Formula & Symmetry & Functional & Result \\
\hline
In$_{3}$Ir$_{2}$TiHf$_{2}$ & Amm2, No. 38 & r²SCAN & D(E$_{F}$) with spin-orbit interaction 0.26 per eV per atom \\
K$_{5}$CsF$_{6}$ & C2/m, No. 12 & r2SCAN + spin-orbit coupling & electronic band gap at the r2SCAN+SOC level 6.58 eV \\
MnSr$_{2}$AsO$_{6}$ & I4/m, No. 87 & r2SCAN+U shifted to the HSE06 gap & index of refraction at 589 nm for light polarized perpendicular to the c-axis 2.32; refractive index n$_{c}$ at 589 nm 2.36 \\
Rb4RuF6 & R-3c & r2SCAN, of the electrons alone, at long wavelengths & n 1.519; linear birefringence 0.019 \\